{"formula": "RbK2Ag3As2", "sg": "R-3m", "xc": "r2SCAN+rVV10", "magnetic moment [μB/formula unit]": 0.00}